Computed values

Formula & Symmetry & Method & Cell volume V (8 atoms) [Å³] \\
\hline
Zn₄Se₃O & P-43m & PBE+D4 & 158.3 \\